Within r2SCAN, Sr2Mg2Pd (#15) is found to have a NN Mg–Pd separation of 2.70 Å and a NN Sr–Pd separation of 3.22 Å.
Within r2SCAN, Mg4Co (Ibam) is found to have a nearest-neighbour Co–Co distance of 2.55 Å and a NN Mg–Co separation of 2.63 Å.